First-principles data

| Crystal | Space group | System | Method | Remark | Result |
|---|---|---|---|---|---|
| BaCu2Al3 | Cmcm | Au substituting for Cu, 1 in 8 | MACE-MPA-0 (machine-learned potential) | - | substitution energy -0.61 eV |
| Sc2Ti3Ir | R-3m | - | PBEsol | - | lowest optical phonon at the zone centre (negative if imaginary) 98.79 cm⁻¹ |
| Bi2(SO4)3 | C2/c | - | r2SCAN | - | hole mass (along b) 1.4 m_e; hole mass (at 7° from a) 2.1 m_e; hole mass (at 7° from the normal to the ab plane) 6.0 m_e |
| Tl8Ge5O14 | R-3c | (11-26) surface | r2SCAN | - | surface energy 0.38 J/m2 |
| RbGeH3 | P21/m | - | r2SCAN shifted to the HSE06 gap | - | onset of direct absorption at 1 per μm 3.32 eV; calculated onset above band gap 0.15 eV; onset of direct absorption at 10 per μm 3.49 eV; direct absorption at 589 nm 0.00 per μm; efficiency of an ideal solar cell 0.5 μm thick by direct absorption 2.0 % |
| Ge2In2STe4 | P-3m1 | - | LDA | - | lowest optical phonon at the zone centre (negative if imaginary) -100.2 cm⁻¹ |
| Ba3Mg2Ag2Au4 | P-3m1 | - | r2SCAN | - | electrons per atom (filled shells, Ba 5p) 6.0; band centre from the Fermi level (filled shells, Ba 5p) -14.06 eV; electrons per atom (filled shells, Ag 4d) 9.9; band centre from the Fermi level (filled shells, Ag 4d) -4.95 eV; electrons per atom (filled shells, Au 5d) 9.9; band centre from the Fermi level (filled shells, Au 5d) -4.67 eV |
| (10-10) RhGe4 surface | P3121 | t_film = 8.9 Å | HSE06 | - | work function 4.51 eV |
| γ-Nb4N3 | I4/mmm | - | PBEsol | - | volume 11.7 Å³/atom |
| Ag2Zn3F8 | C2/m | F vacancy, Wyckoff 8j, x = 0.1, y = 0.22, z = 0.19 | HSE06 | - | transition level above valence band (+1/-1) 2.74 eV; transition level below conduction band (+1/-1) 0.86 eV |
| (110) Ni2GaO4 surface | Fd-3m | outermost layer half a layer of O, subsurface half a layer of NiO and NiGaO2 | r2SCAN | - | outer atoms move out from slab middle (O) -0.10 Å |
| SrH2PbO2BrCl | Cm | +3% uniaxial strain along [100] | HSE06+BSE | - | binding energy of the lowest direct exciton 0.544 eV; energy of the lowest bright exciton 3.819 eV; refractive index at 589 nm with excitons 2.138 |
| TiIn | P4/mmm | - | r2SCAN | - | density of states within about 0.2 eV of the Fermi level 0.704 states/eV per atom; mean Fermi velocity 4.133 10⁵ m/s; shear modulus (Hill average) 64.21 GPa; Young's modulus (Hill average) 160.5 GPa; elastic constant C11 193.9 GPa; elastic constant C12 55.55 GPa |
| silica (100) [P41212]/half-Heusler lithium zinc nitride (110) heterojunction | - | - | r2SCAN+rVV10 with HSE06 band edges | - | valence offset (film less substrate) -3.98 eV; conduction offset (film less substrate) 1.68 eV |
| Sr4Al6MoO16 | I-4m2 | - | r2SCAN | - | hole mass (in the ab plane) 2.1 m_e; hole mass (along c) 1.9 m_e |
| ZrTe3 | P21/m | mobile holes (h⁺) | r2SCAN+SOC | The undoped crystal's own electrons and holes change the coefficient by 10 μV/K or more up to 10²¹ per cm³ at 300 K, up to 10²¹ at 600 K and up to 10²¹ at 900 K, and the second set's often at heavier doping and lower temperature too. Those values, of which some even have their sign reversed, hang on the overlap, and on giving electrons and holes the same relaxation time. r2SCAN can close a real gap. HSE06 gives these bands no gap | Seebeck coefficient at 300 K (doping 1e+18 per cm³) -19 μV/K; Seebeck coefficient at 300 K (doping 1e+19 per cm³) -19 μV/K; Seebeck coefficient at 300 K (doping 1e+20 per cm³) -20 μV/K; Seebeck coefficient at 300 K (doping 1e+21 per cm³) -32 μV/K |
| ZrTaV4 | F-43m | - | PBEsol+DMFT | - | largest lasting moment of a d shell in the paramagnet 0.287 μB; largest instantaneous moment of a d shell 1.895 μB; mass enhancement of the quasiparticles 1.197 |
| Y4AgSeS2 | P2/m | - | r2SCAN | - | absorption of a small sphere in water (400 to 700 nm) 32 μm²/μm³; absorption of a small sphere in water (700 to 1350 nm) 8.3 μm²/μm³ |
| Y2RuZn4 | P4/nmm | - | r2SCAN | - | calculated band gap 0.00 eV |
| ZrCuIn | F-43m | - | HSEsol | - | lowest optical phonon at the zone centre (negative if imaginary) 180.6 cm⁻¹ |
| Sb2(SO4)3 | R-3 | - | r2SCAN | elastically unstable | density 3.30 g/cm³ |
| Y2Au3Si2 | C2/m | - | r2SCAN | - | permittivity at 633 nm (ε1) 6.2; permittivity at 633 nm (ε2) 23 |
| AgAsTeO6 | P-31c | - | r2SCAN | - | mean phonon frequency (Ag) 77 cm-1; mean phonon frequency (As) 303 cm-1; mean phonon frequency (Te) 249 cm-1; mean phonon frequency (O) 482 cm-1 |
| LaCr2CmO6 | Pmc21 | - | r2SCAN+U | - | nearest neighbours (Cr–O) 1.97 Å; nearest neighbours (Cm–O) 2.35 Å; nearest neighbours (La–O) 2.40 Å |
| Gd2HfO5 | Cmcm | at 300 K | r2SCAN | - | frequency below which heat is carried (50%) 55 cm-1; frequency below which heat is carried (90%) 165 cm-1 |
| IrO(PO4) | C2/c | - | r2SCAN | without LO-TO splitting | highest zone-center phonon frequency 1052 cm-1 |
| TaSn2Se6 | - | neutral Se vacancy (next to 1 Sn and 2 Ta) in a sheet, 27-atom simulation cell | r2SCAN | - | work function 5.01 eV |
| C9H7AgBF4N7 | P21/m | - | r2SCAN+rVV10 shifted to the HSE06 gap | - | refractive index at long wavelengths 1.74; electronic permittivity 3.04; refractive index at 589 nm 1.78; birefringence at long wavelengths 0.402; birefringence at 589 nm 0.453; Abbe number 23 |
| ScNbO4 | I41/a | - | r2SCAN | - | energy above hull 30 meV/atom; cohesive energy 6.97 eV/atom; density 5.11 g/cm³ |
| BaSr2ZnTe4 | P2/m | - | MS-PBEl | doubtful | hole mass (harmonic mean over directions) 0.377 m_e |
| Rb3KCdCl6 | R-3c | - | r2SCAN+SOC | - | valence spin splitting 0.00 meV; valence spin splitting coefficient α 0.00 eV Å; conduction spin splitting 0.00 meV; conduction spin splitting coefficient α 0.00 eV Å |
| Na2CeCu2S4 | C2/m | - | r2SCAN | - | mean electron effective mass 22.00 m_e |